Formula & Symmetry & System & Method & Remark & Result \\
\hline
YWN$_{3}$ & No. 15 & oxygen replacing nitrogen, on the 8f position with (x, y, z) = (0.13, 0.24, 0.15) & r2SCAN with HSE06 band edges & further charges may be stable & zero phonon line (hole capture at charge 0) 2.74 eV; relaxation energy (hole capture at charge 0) 0.33 eV; mean phonon energy (hole capture at charge 0) 85 meV; lower bound on the Huang Rhys factor (hole capture at charge 0) 3.8; classical barrier to nonradiative capture (hole capture at charge 0) 4.47 eV; emission peak if radiative (hole capture at charge 0) 2.42 eV \\
CoMoSeO6 & P21212 & - & r2SCAN+U+rVV10 & - & formation energy -1.40 eV per atom \\
Pnma PtSi(011) on Fdd2 PtF4(110) & - & - & r2SCAN+rVV10 & - & shortest distance across 1.57 Å; interface dipole -3.01 eV \\
rhenium dioxide trifluoride & No. 14 & - & r2SCAN+rVV10 & - & gap slope with pressure -34.6 meV/GPa; computed gap slope with log volume 0.69 eV; computed least direct gap slope with log volume 0.68 eV; hydrostatic bulk modulus 19.9 GPa \\
Ta$_{6}$Nb$_{5}$W & No. 71 & - & r²SCAN & - & mean Bader basin volume (Ta) 18.0 Å³; mean Bader basin volume (Nb) 17.0 Å³; mean Bader basin volume (W) 20.7 Å³ \\
Au2SbTe & R3m & - & r²SCAN & - & electrons per atom (filled shells, Au 5d) 9.6; band centre from the Fermi level (filled shells, Au 5d) -4.68 eV; electrons per atom (filled shells, Sb 5s) 1.9; band centre from the Fermi level (filled shells, Sb 5s) -9.15 eV; electrons per atom (filled shells, Sb 5p) 3.2; band centre from the Fermi level (filled shells, Sb 5p) -3.42 eV \\
Sr$_{2}$FeO$_{3}$Cl & No. 129 & - & HSE06 & - & computed band gap 3.89 eV \\
Ge$_{2}$ON$_{2}$ & No. 36 & calculated at 600 K & r²SCAN & - & cubic forces at classical thermal displacements percent of harmonic 19; four phonon percent of heat carrying phonons scattering 13; tunnelling percent of conductivity 2 \\
TiPd$_{5}$Cu$_{2}$ & No. 139 & - & HSE06 & doubtful: it includes the strain energy of another functional's geometry & formation energy -0.50 eV per atom \\
Tl$_{3}$AlCr$_{2}$Se$_{6}$ & No. 12 & - & r²SCAN & - & mean Bader basin volume (Tl) 28.6 Å³; mean Bader basin volume (Al) 5.8 Å³; mean Bader basin volume (Cr) 11.1 Å³; mean Bader basin volume (Se) 28.5 Å³ \\
ZrCl & R-3m & electrons & r2SCAN + spin-orbit coupling & The undoped crystal's own electrons and holes change the coefficient by 10 μV/K or more up to 10²¹ per cm³ at 300 K, up to 10²¹ at 600 K and up to 10²¹ at 900 K, and the second set's often at heavier doping and lower temperature too. Those values hang on the overlap, and on giving electrons and holes the same relaxation time. r2SCAN can close a real gap. HSE06 gives these bands no gap & highest power factor over relaxation time (300 K) 6.4 ×10¹⁰ W/(m K² s); highest power factor over relaxation time (600 K) 18 ×10¹⁰ W/(m K² s); highest power factor over relaxation time (900 K) 26 ×10¹⁰ W/(m K² s) \\
MnSAt & No. 59 & - & r2SCAN+rVV10 & - & states at the Fermi level per eV per atom of its element (Mn 3d) 0.37; states at the Fermi level per eV per atom of its element (S 3p) 0.36; states at the Fermi level per eV per atom of its element (At 6p) 0.53 \\
diamond cubic silicon & No. 227 & defect pair of a chlorine interstitial defect and a substitutional tin dopant & r²SCAN & Sn_Si–Cl_i(+1) is lower with its parts further apart & binding energy (positive if they attract) (Sn_Si(0) + Cl_i(+1) → Sn_Si–Cl_i(+1)) -0.11 eV \\
Ba2B4Se13 & P21/c & N on Se's site, site 4e at 0.09 0.12 0.49 & HSE06 & - & transition level above valence band (+1/0) 0.58 eV; transition level below conduction band (+1/0) 1.67 eV; transition level above valence band (0/-1) 0.73 eV; transition level below conduction band (0/-1) 1.52 eV \\
Ca$_{2}$SeTe & No. 187 & - & GGA-PBEsol & - & bulk modulus 35 GPa \\
BaPt$_{6}$Si$_{4}$ & No. 1 & - & r²SCAN & - & colour CIELAB (L*) 75; colour CIELAB (a*) 2; colour CIELAB (b*) 3; colour CIELAB (C*) 4 \\